Calculated properties

- SnZrPb2O6 (space group P4/mmm, #123): LAK unit cell volume (Z = 1) 144.0 Å³, volume per atom 14.40 Å³
- NiTb2N2 (space group I4/mmm, #139): r2SCAN unit cell volume 144.1 Å³, number of formula units Z 2